PET-OMat-S+D3(BJ) (machine-learned potential) predicts that ordered Sc0.5In0.5N (space group No. 156) has a cell volume (4 atoms) of 59.76 Å³.
PBEsol predicts that SrLaF5 (space group No. 123) has a unit cell volume (7 atoms) of 98.81 Å³.
r2SCAN predicts that Sr2Mn2OSe2F2 (space group I4/mmm) has a unit-cell volume of 323.4 Å³ and a number of atoms in the cell of 18.
r2SCAN gives Mg2GeN2 (space group P42/mbc) a cell volume (40 atoms) of 472.8 Å³.
EAM (force field) predicts that WFe2Al (space group No. 139) (remark: doubtful) has a cell volume of 108.5 Å³ and a number of formula units Z of 2.
LDA predicts that ordered GaTe0.5Se0.5 (space group No. 160) has a volume of the unit cell (hexagonal axes, 12 atoms) of 317.9 Å³.
r²SCAN+rVV10 predicts that MnHfCl6 (space group No. 148) has a volume of the unit cell (hexagonal axes, Z = 3) of 564.3 Å³.
HSE06 predicts that ScZrTi2P2 (space group No. 107) has a unit-cell volume (12 atoms) of 196.2 Å³ and a volume per atom of 16.35 Å³.
r2SCAN predicts that Ti3Ir2Au2C2 (space group No. 164) has a unit cell volume (Z = 1) of 121.0 Å³ and a volume per atom of 13.44 Å³.
r2SCAN predicts that TiIr6Zn5 (space group No. 71) has a cell volume V (24 atoms) of 328.6 Å³.
PBEsol gives Au2AsPSe8 (space group No. 5) a cell volume V (24 atoms) of 622.0 Å³.
r²SCAN+rVV10 gives ordered AgGe0.5Si0.5Te2 (space group No. 42) a cell volume (32 atoms) of 957.1 Å³.
r2SCAN predicts that WPd4 (space group No. 166) has a volume of the conventional unit cell (hexagonal axes) of 225.8 Å³ and a number of formula units Z of 3.
PBEsol predicts that LaRu3GeSi (space group No. 191) has a volume of the conventional unit cell of 200.6 Å³ and a number of formula units Z of 2.
r2SCAN predicts that KC4O3N2H4Br (space group No. 14) has a unit cell volume of 777.0 Å³ and a number of atoms in the cell of 60.
r²SCAN+D3(BJ)-ATM predicts that InGaAlAs3 (space group No. 9) has a unit cell volume of 582.3 Å³ and a number of formula units Z of 4.
HSE06 predicts that Au4SiP (space group No. 166) has a volume of the conventional unit cell (hexagonal axes) of 327.8 Å³, a number of formula units Z of 3 and a volume per atom of 18.21 Å³.
r2SCAN predicts that Hf5BN3 (space group No. 8) has a cell volume of 242.3 Å³ and a number of atoms in the cell of 18.
LDA predicts that TaAgCu4 (space group No. 216) has a cell volume (24 atoms) of 301.4 Å³.
PBEsol gives MgAl2B6 (space group P6/mmm) a conventional cell volume of 78.13 Å³ and a number of formula units Z of 1.
SevenNet-l3i5 (machine-learned potential) predicts that half-Heusler VCoGe has a cell volume (12 atoms) of 170.2 Å³ and a volume per atom of 14.18 Å³.
r²SCAN+SOC predicts that B2 LuCd has a unit cell volume (Z = 1) of 48.20 Å³.
r2SCAN predicts that BeZnGe2N4 (space group No. 82) has a unit-cell volume (16 atoms) of 163.8 Å³ and a volume per atom of 10.24 Å³.
PBEsol gives MgMnSe2 (space group No. 8) (remark: not the ground state) a volume of the unit cell of 404.6 Å³ and a number of atoms in the cell of 16.
PBEsol predicts that CaCu5-type YNi5 has a conventional cell volume of 78.13 Å³ and a number of formula units Z of 1.
PBE gives SnSiO4 (space group C2) a conventional cell volume (24 atoms) of 449.5 Å³ and a volume per atom of 18.73 Å³.
MACE-MPA-0 (machine-learned potential) predicts that LaAgOS (space group No. 156) (remark: doubtful) has a unit cell volume (Z = 1) of 88.90 Å³ and a volume per atom of 22.23 Å³.
HSE06 gives ordered In0.5Ga0.25Al0.25P0.5As0.5 (space group No. 8) a unit-cell volume of 388.5 Å³ and a number of atoms in the cell of 16.
r²SCAN+rVV10 predicts that RbMn2AsS (space group No. 63) has a unit cell volume (20 atoms) of 470.4 Å³.
PBEsol predicts that AgCd5 (space group I4/mcm) has a unit cell volume (24 atoms) of 509.7 Å³ and a volume per atom of 21.24 Å³.
Hartree-Fock gives NaRhTe2 (space group No. 160) a cell volume (hexagonal axes, Z = 3) of 331.0 Å³.
HISS predicts that Nb3Mn2Ag (space group P4/mmm) has a conventional cell volume of 92.68 Å³, a number of formula units Z of 1 and a volume per atom of 15.45 Å³.